Calculated properties

## ZrSnF6 (P2/c), Sn on Zr's site, in the growth that favours it most
r2SCAN+rVV10 with HSE06 band edges results
remark: further charges may be stable
defect formation energy of the -1 charge state for EF at the valence band edge: 3.94 eV
defect formation energy of the -2 charge state for EF at the valence band edge: 6.30 eV

## monoclinic Nb3W4Mo4 (C2/m)
PBEsol results
mean atomic volume: 16 Å3/atom

## ganomalite (Ca5Pb9MnSi9O33)
r2SCAN+U results
EFG tensor eigenvalue Vzz for Mn: -3.90 ×10²¹ V/m²
asymmetry parameter η of the Mn EFG tensor: 0.00
Mn quadrupolar coupling constant CQ (absolute value): 31.2 MHz
max. NQR freq. (Mn): 9.35 MHz

## pre-perovskite PbTiO3
r²SCAN results
dω/dP of the highest-frequency phonon: 4.8 cm-1/GPa
Grüneisen parameter γi of the highest-wavenumber mode: 0.35
minimum Grüneisen coefficient of vibrational modes with wavenumbers of at least 50 cm-1: -0.16
B: 61 GPa
measured: PbTiO3 (tetragonal perovskite, P4mm): bulk modulus = 85.7 GPa (X-ray diffraction)

## tetragonal LuCu2Si2 (I4/mmm)
r²SCAN results
imaginary part of the dielectric constant due to interband transitions at 3 eV: 16
imaginary part of the dielectric constant due to interband transitions at 5 eV: 10

## monoclinic AcAsO3 (P21/m)
r²SCAN results
distance to the convex hull: 0.0 meV/atom
energy of cohesion: 5.69 eV/atom
mass density: 7.58 g/cm^3
formation energy with SOC: -2.705 eV/atom

## orthorhombic La2PtSi3 (Pmm2)
PET-OMat-S (machine-learned potential) results
mean atomic volume: 22 Å3/atom

## orthorhombic SrCu7Zn5 (Imm2)
r²SCAN results
bandwidth of hyperbolic dispersion: 0.00 eV
average interband ε₂ between 800 and 2500 nm: 52